DFT-HSE06 predicts that P incorporated on the Si sublattice in kyanite (Al2SiO5) (Wyckoff position 2i (0.21, 0.7, 0.07)) has a transition level above valence band (+1/-1) of 6.17 eV, a transition level below conduction band (+1/-1) of 1.54 eV, a transition level above valence band (-1/-3) of 7.18 eV and a transition level below conduction band (-1/-3) of 0.54 eV. r²SCAN with HSE06 band edges gives Pt incorporated on the Si sublattice in β-trisilicon tetranitride a transition level above valence band (+2/+1) of 0.20 eV, a transition level below conduction band (+2/+1) of 5.57 eV, a transition level above valence band (+1/0) of 1.15 eV, a transition level below conduction band (+1/0) of 4.62 eV, a transition level above valence band (0/-1) of 2.28 eV and a transition level below conduction band (0/-1) of 3.49 eV. DD-RSH-CAM predicts that Cl on F's site in Sn(PF6)F (P1) (site 1a at 0.54 0.92 0.87) has a transition level above valence band (+2/0) of 2.67 eV and a transition level below conduction band (+2/0) of 5.73 eV. DFT-HSE06 predicts that Ga on Si's site next to P on Si's site in alpha-quartz SiO2 (P3221) has a transition level above valence band (+1/0) of 0.48 eV and a transition level below conduction band (+1/0) of 7.31 eV. DFT-HSE06 predicts that a native Ge interstitial in Hf3GeO8 (P-43m, No. 215) has a transition level above valence band (-1/-2) of 4.21 eV and a transition level below conduction band (-1/-2) of 1.89 eV. r²SCAN with HSE06 band edges predicts that a S vacancy defect in Lu5GaS9 (P-1, No. 2) (Wyckoff position 2i (0.09, 0.98, 0.81)) (remark: further charges may be stable) has a transition level above valence band (+2/+1) of 1.77 eV, a transition level below conduction band (+2/+1) of 0.98 eV, a transition level above valence band (+1/0) of 2.46 eV and a transition level below conduction band (+1/0) of 0.30 eV. r²SCAN with HSE06 band edges gives Ge vacancy in NbRhGe (F-43m) (remark: further charges may be stable) a transition level above valence band (+2/+1) of 0.69 eV, a transition level below conduction band (+2/+1) of 0.66 eV, a transition level above valence band (+1/0) of 0.84 eV and a transition level below conduction band (+1/0) of 0.51 eV. DFT-HSE06 gives Zn incorporated on the Cu sublattice in Cu2MgTiS4 (I-42m, No. 121) (remark: further charges may be stable) a transition level above valence band (+1/0) of 1.39 eV and a transition level below conduction band (+1/0) of 0.56 eV. r²SCAN+rVV10 with HSE06 band edges gives H at an interstitial site in Mg2Cd2TeSe3 (C2, No. 5) a transition level above valence band (+1/-1) of 1.48 eV and a transition level below conduction band (+1/-1) of 0.90 eV. PBE0 gives C incorporated on the O sublattice adjacent to W incorporated on the Hf sublattice in baddeleyite-type hafnium(IV) oxide (remark: C_O–W_Hf can rearrange into a lower defect) a transition level above valence band (+2/0) of 2.62 eV, a transition level above valence band (0/-1) of 4.59 eV, a transition level above valence band (-1/-2) of 5.39 eV and a transition level above valence band (-2/-3) of 5.97 eV. DFT-HSE06 predicts that Cu at an interstitial site in antifluorite disodium selenide has a transition level above valence band (+2/+1) of 0.41 eV and a transition level below conduction band (+2/+1) of 2.63 eV. r²SCAN+rVV10 with HSE06 band edges gives a Zn vacancy defect in MgCd2ZnSe4 (I-4, No. 82) (remark: further charges may be stable) a transition level above valence band (+2/0) of 0.40 eV, a transition level below conduction band (+2/0) of 1.83 eV, a transition level above valence band (-1/-2) of 1.17 eV and a transition level below conduction band (-1/-2) of 1.06 eV. DD-RSH-CAM gives interstitial H in RbYS2 (R-3m) a transition level above valence band (+1/-1) of 2.70 eV and a transition level below conduction band (+1/-1) of 1.37 eV. DFT-HSE06 predicts that Zr vacancy in Hf7ZrO16 (P1) has a transition level above valence band (-2/-4) of 1.87 eV and a transition level below conduction band (-2/-4) of 4.04 eV. r²SCAN+rVV10 with HSE06 band edges gives a N vacancy defect in C6H6N4O3Pb (P-1, No. 2) (Wyckoff position 2i (0.32, 0.63, 0.91)) (remark: further charges may be stable; Its formation energy is below zero at every Fermi level, so either the crystal takes up this defect in bulk, or a competing phase that would limit it isn't listed) a transition level above valence band (+1/0) of 2.51 eV and a transition level below conduction band (+1/0) of 1.08 eV. DFT-HSE06 predicts that La incorporated on the Hf sublattice adjacent to Y incorporated on the Hf sublattice in zircon-type hafnium(IV) silicate has a transition level above valence band (0/-1) of 0.50 eV, a transition level below conduction band (0/-1) of 6.74 eV, a transition level above valence band (-1/-2) of 0.86 eV and a transition level below conduction band (-1/-2) of 6.38 eV.